Computed values

orthorhombic NiGe (space group Pnma) by r²SCAN -> heat of formation -0.26 eV/atom
Hf1 Nb1 P1 (space group Pnma), spin polarisation off by r²SCAN -> heat of formation -1.13 eV/atom